Simulation summary

Compound  Symmetry  Functional  Remark  net spin moment [μ_B/atom]
Ag3 Au1 O4 S1 Te1  P213  DFT-r2SCAN  -  0.0
Ca1 Fe1 In1 O4  Cmcm  r²SCAN+U  -  0.0
CaBe2N2  I4/mcm  r²SCAN+rVV10  -  0.0
Rb2 S3  Cmc21  r²SCAN+rVV10  -  0.0
Co2 Ge3 Ti4  Amm2  DFT-r2SCAN  -  0.0
Tc3 Ti5  P4/mmm  DFT-r2SCAN  the magnetic order is undecided  0.3
O5 V1 Y2  C2/c  r²SCAN+U  -  0.1
Bi3 La1 O6  P6/mmm  r²SCAN+rVV10  -  0.0
Zn2Ga2S5  C2  r²SCAN+rVV10  -  0.0
WZ InAs  -  r²SCAN+rVV10  -  0.0
O6 Ru1 Sr2 Zr1  I4/m  DFT-r2SCAN  -  0.2
K4 P2 Zn1  R-3m  LAK  -  0.0
KLi3Pa2S6  C2/m  DFT-r2SCAN  -  0.2
Fe1 Nb1  R-3m  DFT-r2SCAN  -  0.0
Ir1 Li4 O6 Sn1  C2  DFT-r2SCAN  -  0.0
Na3CoO3  P-1  r²SCAN+U  -  0.0